DFT results

Ba4Ga3Ir (Pmm2) by r²SCAN => electrons per atom (filled shells, Ga 4p) 2.8, band centre from the Fermi level (filled shells, Ga 4p) -1.78 eV